First-principles data

With WC, we obtain for Ca4Se3O [Pm-3m, cubic] (remark: doubtful: it includes the strain energy of another functional's geometry) a ΔE_mix vs. Fm-3m CaO and Fm-3m CaSe of 261.7 meV per atom.